Calculated properties

diffusion Monte Carlo on cohesion (with LDA's fixed nodes, against r2SCAN+rVV10) predicts that tetragonal RbLiS (P4/nmm) has a DMC correction to E_coh of -0.07 eV atom⁻¹.
r2SCAN with spin–orbit coupling gives ScCr2S4 (Imma) a spin magnetisation of 0.63 T.
r2SCAN gives orthorhombic Y6Fe2Bi (Immm) an electronic density of states N(E_F) with SO coupling of 0.62 per eV per atom.
r2SCAN predicts that the (112) surface of YTiRuSi2 (I-4m2) (ending in Si over YTiRu) has a Δz of surface Si (positive away from the slab center) of -0.04 Å.